[r2SCAN+rVV10] FrSrSb (space group P4/nmm): average Bader volume per Fr atom = 51.3 Å3, average Bader volume per Sr atom = 23.4 Å3, average Bader volume per Sb atom = 67.9 Å3